Crystal, Symmetry, Method, Result
tetragonal Y2TaNbSn2, No. 115, r2SCAN+SOC, cell volume (6 atoms) 143.3 Å³; volume per atom 23.88 Å³
Ba2MgAg3Sn4, P-4m2, r2SCAN, conventional cell volume (Z = 1) 273.2 Å³; volume per atom 27.32 Å³
rhombohedral AuIrO4, No. 166, r2SCAN, cell volume V (hexagonal axes) 703.1 Å³; number of formula units Z 9
triclinic Sr2CuNiCoFeN4, No. 2, r2SCAN, cell volume (40 atoms) 545.2 Å³
rhombohedral In4AuSb5, No. 160, HISS, "conventional cell volume (hexagonal axes, Z = 3) 995.0 Å³; volume per atom 33.17 Å³"
gaspéite (NiCO3), -, vdW-DF2, "conventional cell volume (hexagonal axes, 30 atoms) 291.3 Å³"
rhombohedral Hg2Mg3S5, No. 160, PET-OMat-S (machine-learned potential), unit cell volume (hexagonal axes) 737.5 Å³; number of atoms in the cell 30
monoclinic TaNbO4, No. 14, PBEsol, volume of the unit cell 140.0 Å³; number of formula units Z 2; volume per atom 11.67 Å³
monoclinic CuAgZnSiS4, No. 7, HSE06, cell volume (Z = 2) 314.2 Å³
triclinic Si5B2O13, No. 1, r2SCAN+rVV10, volume of the unit cell (20 atoms) 264.2 Å³
tetragonal Sn3Pb3Se5Te, No. 99, PBEsol, volume of the conventional unit cell (12 atoms) 339.6 Å³
orthorhombic WTeSe, No. 62, HSE06+D3, cell volume V (12 atoms) 256.2 Å³; volume per atom 21.35 Å³
orthorhombic Ag4Br3Cl, No. 38, PBEsol, volume of the conventional unit cell 470.0 Å³; number of formula units Z 2
monoclinic Cs3Sm2TbTe6, No. 12, r2SCAN+rVV10, conventional cell volume (Z = 2) 953.5 Å³
orthorhombic Al2SbO5F, No. 62, r2SCAN, unit cell volume 355.3 Å³; number of atoms in the cell 36
monoclinic Ca2LaInS4, No. 10, PET-OMat-S (machine-learned potential), conventional cell volume 206.1 Å³; number of atoms in the cell 8
fcc La, No. 225, PBEsol, cell volume V (4 atoms) 133.5 Å³
rhombohedral TlYS2, No. 166, r2SCANh, cell volume (hexagonal axes) 314.5 Å³; number of atoms in the cell 12; volume per atom 26.21 Å³
cubic Tl3Ga5O12, No. 230, r2SCAN, conventional cell volume (160 atoms) 1877 Å³; volume per atom 11.73 Å³
GdCu2, Imma, r2SCAN, conventional cell volume (12 atoms) 215.0 Å³
rhombohedral CdGeN2, No. 166, HSEsol, volume of the unit cell (hexagonal axes) 127.1 Å³; number of formula units Z 3
orthorhombic Ba2Ag4O3, No. 63, r2SCAN, unit cell volume 1314 Å³; number of atoms in the cell 72
orthorhombic GeSi2O6, No. 21, PBE, unit cell volume (Z = 2) 267.2 Å³
tetragonal YBi(PO4)2, No. 119, HSE06, unit cell volume (24 atoms) 301.0 Å³; volume per atom 12.54 Å³
Au2SiSTe2, I4mm, PBEsol, unit-cell volume 268.3 Å³; number of formula units Z 2
Al3P2As, Cc, MACE-MPA-0+D3(BJ) (machine-learned potential), volume of the unit cell (Z = 4) 502.4 Å³
tetragonal Li5GaO4, No. 115, r2SCAN, volume of the unit cell (Z = 2) 191.0 Å³
tetragonal Zr2Ir, No. 140, PBEsol, cell volume 236.3 Å³; number of atoms in the cell 12
trigonal TaWN2, No. 156, PBE, unit cell volume 50.41 Å³; number of atoms in the cell 4
rhombohedral Ti3Mo3IrAl, No. 146, r2SCAN, conventional cell volume (hexagonal axes) 370.1 Å³; number of atoms in the cell 24
tetragonal Li7TaO4F4, No. 139, r2SCAN, cell volume V 270.4 Å³; number of formula units Z 2
rhombohedral Ca4N2HCl, No. 166, PBEsol, "volume of the conventional unit cell (hexagonal axes, Z = 3) 409.4 Å³"